Calculations on tetragonal SnNiAg (P4/nmm, No. 129) with PBEsol (remark: without LO-TO splitting) yield an ω_max(Γ) of 216 cm^-1.
Calculations on CaZrIr2 (P4/mmm) with PET-OMat-S (machine-learned potential) (remark: without LO-TO splitting) yield an ω_max(Γ) of 257 cm^-1.
Calculations on trigonal Cd₂Ag₂Sr₃P₄ (P3̄m1, No. 164) with PBEsol (remark: without LO-TO splitting) yield an ω_max(Γ) of 257 cm^-1.
With r2SCAN, we obtain for tetragonal AlSr₃HO₄ (I4/mcm, No. 140) (remark: without LO-TO splitting) an ω_max(Γ) of 1039 cm^-1.
Calculations on rhombohedral CaB₂GeO₆ (R3̄, No. 148) with PBEsol (remark: without LO-TO splitting) yield an ω_max(Γ) of 1226 cm^-1.
With r2SCAN+rVV10, we obtain for orthorhombic SnZnAg₂Te₂S₂ (Fmm2, No. 42) (remark: without LO-TO splitting) an ω_max(Γ) of 294 cm^-1.
With r2SCAN, we obtain for rhombohedral Al₄CoRu₂ (R3̄m, No. 166) (-1% uniaxial strain along [11-20]) (remark: without LO-TO splitting) an ω_max(Γ) of 360 cm^-1.
With HSE06, we obtain for Mg2Cu3As (R-3m) (remark: without LO-TO splitting) an ω_max(Γ) of 274 cm^-1.
Calculations on cubic MnCu₂Te₂ (F4̄3m, No. 216) with r2SCAN (remark: without LO-TO splitting) yield an ω_max(Γ) of 197 cm^-1.
Calculations on tetragonal RhU₂C₂ (I4/mmm, No. 139) with r2SCAN (remark: without LO-TO splitting) yield an ω_max(Γ) of 598 cm^-1.
With PBEsol, we obtain for Na2MgHfTe4 (P2/m) (remark: without LO-TO splitting) an ω_max(Γ) of 227 cm^-1.
With r2SCAN, we obtain for monoclinic Pb₃Se₂Te (P2₁/m, No. 11) (remark: without LO-TO splitting) an ω_max(Γ) of 141 cm^-1.